Calculated properties

Task: estimate the PBEsol with the coupling to phonons result for Sc3MgN (space group Pm-3m).
Answer: Sommerfeld coefficient γ 28.08 mJ/(mol K²)

Task: estimate the r²SCAN result for Ba2Pt4Zn3Sn (space group P-4m2, tetragonal).
Answer: colour CIELAB (L*) 81, colour CIELAB (a*) 0.00, colour CIELAB (b*) 14 and colour CIELAB (C*) 14

Task: estimate the r²SCAN result for Ti4InSb (space group C2/m, monoclinic).
Answer: electrons per atom (filled shells, Ti 3d) 3.0, band centre from the Fermi level (filled shells, Ti 3d) -1.35 eV, electrons per atom (filled shells, In 5s) 1.2, band centre from the Fermi level (filled shells, In 5s) -6.23 eV, electrons per atom (filled shells, In 5p) 2.6 and band centre from the Fermi level (filled shells, In 5p) -2.74 eV

Task: estimate the r²SCAN result for Pt2WO4 (space group C2/c).
Answer: energy of formation -1.40 eV/atom

Q: What does r²SCAN give for LaMn2Ge2 (space group I4/mmm, tetragonal)?
A: The mean energy of a set of vacancies is 1.61 eV.

Q: What does r²SCAN give for Hf2MoNi (space group Fm-3m, cubic)?
A: The interband ε2 (3 eV) is 13 and the interband ε2 (5 eV) is 13.

Task: estimate the r²SCAN result for gallium tantalate (space group Cmmm, orthorhombic).
Answer: transverse speed of sound in a polycrystal 3.736 km/s and elastic Debye temperature 558.6 K

Task: estimate the r2SCAN+rVV10 result for Pnma GeSe(100) with a P6_3/mmc Os(0001) overlayer.
Answer: shortest distance across 2.46 Å and interface dipole 1.34 eV